[MACE-MPA-0 (machine-learned potential)] In₂Ga₂PAs₂Sb (space group Pmm2): volume of the conventional unit cell = 218.4 Å³, number of formula units Z = 1
[hybrid DFT (HSE06)] KGeBr₃ (space group Pnma): volume of the conventional unit cell (20 atoms) = 640.2 Å³, volume per atom = 32.01 Å³